MACE-MPA-0 (machine-learned potential) run on FeSi-type ReSi finished: lowest optical-branch frequency at the BZ center (negative for an imaginary mode) = 114.8 cm-1
optB88-vdW run on monoclinic ordered Ba0.5Sr0.5Pb2As2 in P2/m, no. 10 finished: lowest optical-branch frequency at the BZ center (negative for an imaginary mode) = 39.60 cm-1
GGA-PBEsol run on monoclinic ordered Zn0.5Cd0.5S0.5Se0.5 in Cm, no. 8 finished: lowest optical-branch frequency at the BZ center (negative for an imaginary mode) = 40.26 cm-1
GGA-PBEsol run on tetragonal Au2CuPS4 in I-4, no. 82 finished: lowest optical-branch frequency at the BZ center (negative for an imaginary mode) = -27.64 cm-1
SevenNet-l3i5 (machine-learned potential) run on Hf2MoPt in Fm-3m finished: lowest optical-branch frequency at the BZ center (negative for an imaginary mode) = 64.66 cm-1
SevenNet-0+D3(BJ) (machine-learned potential) run on monoclinic KAuO2 in C2/m, no. 12 finished: lowest optical-branch frequency at the BZ center (negative for an imaginary mode) = 85.62 cm-1
r²SCAN run on rhombohedral Na2PbCdCl6 in R3, no. 146, under uniaxial strain of +1% in the [1-100] direction finished: lowest optical-branch frequency at the BZ center (negative for an imaginary mode) = 60.71 cm-1, average ε∞ = 3.200, isotropically averaged refractive index n(λ → ∞) = 1.789
GGA-PBEsol run on tetragonal LaAg2Al2 in I4/mmm, no. 139 finished: lowest optical-branch frequency at the BZ center (negative for an imaginary mode) = 58.60 cm-1
SevenNet-l3i5 (machine-learned potential) run on hexagonal LiLuZn in P-62m, no. 189 finished: lowest optical-branch frequency at the BZ center (negative for an imaginary mode) = 73.21 cm-1
r²SCAN run on rhombohedral ordered Zn0.5Mg0.5Se0.25Te0.75 in R3m, no. 160, under uniaxial strain of -2% in the [11-20] direction finished: lowest optical-branch frequency at the BZ center (negative for an imaginary mode) = 30.95 cm-1
r²SCAN run on bixbyite Ga2O3, at p = 3 GPa finished: lowest optical-branch frequency at the BZ center (negative for an imaginary mode) = 147.2 cm-1, average ε∞ = 3.888, isotropically averaged refractive index n(λ → ∞) = 1.972, birefringence (ne − no) = 0.000; vs experimental value: Ga2O3 (C2/m) at ambient pressure: refractive index 1.88 (single crystal, at 980 nm, higher of two values); Ga2O3 (β, C2/m) at ambient pressure: electronic permittivity 3.6
GGA-PBEsol run on tetragonal BaAgP in I4_1md, no. 109 finished: lowest optical-branch frequency at the BZ center (negative for an imaginary mode) = 65.45 cm-1, average κL at 300 K = 2.976 W/m·K, phonon thermal conductivity perpendicular to the c-axis at 300 K = 3.083 W/m·K, c-axis component of the lattice thermal conductivity tensor at 300 K = 2.761 W/m·K, lattice thermal conductivity (κxx + κyy + κzz)/3 at 300 K with one isotope per element = 2.993 W/m·K
GGA-PBEsol run on elpasolite Cs2KCuF6, -0.8% (111) biaxial strain finished: lowest optical-branch frequency at the BZ center (negative for an imaginary mode) = 62.64 cm-1
PET-MAD-S 1.6 (machine-learned potential) run on Ti2WCu6 in P6/mmm finished: lowest optical-branch frequency at the BZ center (negative for an imaginary mode) = 46.28 cm-1
GGA-PBEsol run on orthorhombic HfVTi2N4 in Pmmm, no. 47 finished: lowest optical-branch frequency at the BZ center (negative for an imaginary mode) = 135.8 cm-1
PET-OMat-S (machine-learned potential) run on cubic Ni4N in Pm-3m, no. 221, -0.8% (001) biaxial strain finished: lowest optical-branch frequency at the BZ center (negative for an imaginary mode) = 115.8 cm-1
r²SCAN run on trigonal Lu2O2Te in P-3m1, no. 164, -1% (10-10) biaxial strain finished: lowest optical-branch frequency at the BZ center (negative for an imaginary mode) = 100.2 cm-1
rVV10 run on rhombohedral ZrTe2 in R-3m, no. 166, +0.5% (0001) biaxial strain finished: lowest optical-branch frequency at the BZ center (negative for an imaginary mode) = 94.33 cm-1
GGA-PBEsol run on rhombohedral ordered Mg0.4Zn0.6S in R3m, no. 160, applied [1-100]–[11-20] shear of +3.38% finished: lowest optical-branch frequency at the BZ center (negative for an imaginary mode) = 44.07 cm-1
HSE run on tetragonal SrAl2GaSi in I4mm, no. 107 finished: lowest optical-branch frequency at the BZ center (negative for an imaginary mode) = 108.6 cm-1
PET-MAD-S 1.6 (machine-learned potential) run on tetragonal BaPd2SnSb in P4/nmm, no. 129 finished: lowest optical-branch frequency at the BZ center (negative for an imaginary mode) = 18.58 cm-1
SevenNet-l3i5 (machine-learned potential) run on hexagonal SrPt2Ga3 in P6/mmm, no. 191 finished: lowest optical-branch frequency at the BZ center (negative for an imaginary mode) = 30.46 cm-1
HSE run on BaMgPd2Zn2 in P-3m1, +1% biaxial strain in the (11-20) plane, other dimensions held finished: lowest optical-branch frequency at the BZ center (negative for an imaginary mode) = 54.30 cm-1
HSE run on orthorhombic Au3Cu5 in Cmmm, no. 65, at p = 12 GPa finished: lowest optical-branch frequency at the BZ center (negative for an imaginary mode) = 72.16 cm-1